Simulation summary

C₇H₈N₂O₄ (space group P1̄, triclinic) / r2SCAN+rVV10 shifted to the HSE06 gap / long-wavelength refractive index: 1.68 / high-frequency dielectric constant: 2.83 / refractive index at a wavelength of 589 nm: 1.72 / birefringence Δn at long wavelengths: 0.266 / refractive-index anisotropy at 589 nm: 0.296 / Abbe no.: 27
Sr₂PuHfO₆ (space group C2/m, monoclinic) / r2SCAN shifted to the HSE06 gap / long-wavelength refractive index: 1.95 / high-frequency dielectric constant: 3.80 / refractive index at a wavelength of 589 nm: 1.98 / birefringence Δn at long wavelengths: 0.045 / refractive-index anisotropy at 589 nm: 0.053 / Abbe no.: 36